BAlN2 (space group P-4m2) by DFT (LDA) => unit-cell volume 31.39 Å³, number of formula units Z 1